BiSeO in I4/mmm, at 6 GPa | r²SCAN | lowest zone-center optical phonon frequency (negative if imaginary): 53.06 cm-1
triclinic AlGe in P1̄, triclinic | r²SCAN | DOS at EF: 0.020 per eV per atom
tetragonal NaAgMgSnS₄ in I4̄, tetragonal | GGA-PBEsol (remark: doubtful) | ⟨ε∞⟩: 5.511 | isotropically averaged refractive index n(λ → ∞): 2.348
La2W3O12 in C2/c, temperature: 300 | Boltzmann equation in PET-MAD, on a structure that the potential relaxed and DFT didn't | isotropic average of the lattice thermal conductivity κl at 300 K from MLP-based BTE calculations: 1.20 W m-1 K-1 | largest eigenvalue of the κl tensor at 300 K (MLIP + BTE): 1.30 W m-1 K-1 | smallest principal value of the MLIP-based BTE lattice thermal conductivity tensor at 300 K: 1.11 W m-1 K-1 | ratio of largest to smallest principal lattice thermal conductivity at 300 K from the phonon Boltzmann equation with a machine-learnt potential: 1.17 | average lattice thermal conductivity without isotope scattering at 300 K from the Boltzmann transport equation with a machine-learned interatomic potential: 1.21 W m-1 K-1 | mean ratio of phonon linewidth to phonon frequency at 300 K from the Boltzmann equation with MLIP force constants: 3.71 %
monoclinic C₄H₉Br₃FMnN in P2₁, monoclinic | r2SCAN+rVV10 | convex hull distance ΔE_hull: 99 meV/atom | atomisation energy per atom: 3.97 eV per atom | ρ: 2.82 g/cm^3
LiAlSi2O6 in C2/c | r2SCAN+D4 | isotropic shear modulus: 86.8 GPa | isotropic Young's modulus: 218 GPa | effective isotropic Poisson ratio: 0.257 | single-crystal elastic constant C11: 234 GPa | single-crystal elastic constant C12: 99.6 GPa | single-crystal elastic constant C13: 108 GPa [lab value: shear modulus 72 GPa (spodumene, single crystal, 298 K, isotropic average), Poisson's ratio 0.26 (spodumene, isotropic Voigt-Reuss-Hill average from single-crystal elastic constants); LiAlSi2O6 (keatite type, P41212): Young's modulus 118 GPa (ceramic)]
tetragonal ThCu₂Si₂ in I4/mmm, tetragonal | r²SCAN | formation enthalpy: -0.60 eV per atom
orthorhombic Rb₂CuVTe₄ in Fddd, orthorhombic | r2SCAN+rVV10 | convex hull distance ΔE_hull: 9 meV/atom | atomisation energy per atom: 3.32 eV per atom | ρ: 4.80 g/cm^3 | DFT+SOC formation energy: -0.718 eV per atom